Computed values

* GaNiSe2 [Amm2]: MACE-MPA-0 (machine-learned potential) volume of the conventional unit cell 680.8 Å³, number of formula units Z 8, volume per atom 21.28 Å³
* Ir2NaSi2 [I4/mmm]: r²SCAN volume of the conventional unit cell (Z = 2) 162.6 Å³, volume per atom 16.26 Å³
* ZrHfBa2O6 [Fm-3m]: PBE volume of the conventional unit cell 600.6 Å³, number of formula units Z 4
* Ga3AgAs2Te2 [P-4m2]: PBEsol (remark: doubtful: two programs disagree under PBEsol) volume of the conventional unit cell (Z = 1) 209.2 Å³, volume per atom 26.15 Å³
* SnZnHf4C2 [P-6m2]: vdW-DF3-opt2 volume of the conventional unit cell (Z = 1) 133.4 Å³
* Lu2SiSe [P4/mmm]: PET-OMat-S (machine-learned potential) volume of the conventional unit cell (4 atoms) 91.48 Å³, volume per atom 22.87 Å³
* ZnCa2Ba [P4/mmm]: LDA volume of the conventional unit cell 125.0 Å³, number of atoms in the cell 4
* ordered Hf0.75Ti0.25C [I4/mmm]: r²SCAN volume of the conventional unit cell 191.4 Å³, number of atoms in the cell 16